DFT results

When B1 holmium monosulfide (100) grown on chalcopyrite CuBS2(110) is calculated with r²SCAN+rVV10 (remark: this method failed a lab check: work of separation), the interface separation energy is 0.97 J/m2. We ran PBEsol on chromium monosilicide (CrSi) (P213) and found that its incompressibility is 221 GPa. We ran HSE06 on Rb4PaU3S8 (R-3m) and found that its calculated VBM–CBM gap is 0.00 eV. We ran r²SCAN with HSE06 band edges on the Cu interstitial in c-indium oxide and found that its unpaired-spin count for q = +3 is 2, its unpaired-spin count for q = +2 is 1 and its unpaired-spin count for q = +1 is 0.00. When BaMg9Au3 (C2/m) is calculated with r2SCAN, the Ba 5p PDOS per atom integrated over occupied states is 6.0, the barium 5p band centre (filled states only, Fermi level at zero) is -13.65 eV, the Au 5d PDOS per atom integrated over occupied states is 9.8 and the gold 5d band centre (filled states only, Fermi level at zero) is -4.96 eV. When ZnBeO2 (Pna21) is calculated with r2SCAN, the calculated direct gap E_g^dir is 3.52 eV. When HfPt6In (P4/mmm) is calculated with r2SCAN, the shear modulus G is 84.7 GPa, the tensile modulus is 226 GPa, the Poisson's ratio (μ) is 0.34, the density is 18.8 g/cm3, the bulk modulus −V(∂P/∂V) is 230 GPa and the Ranganathan–Ostoja-Starzewski anisotropy index is 0.37. We ran r2SCAN on CaBiGaB2O7 (Cmm2) (temperature: 600 K) and found that its median mean free path Λ of thermal energy carriers is 7.9 nm, its median group velocity of heat-carrying phonons is 2.7 km/s and its median relaxation time of heat-carrying phonons is 2.1 ps.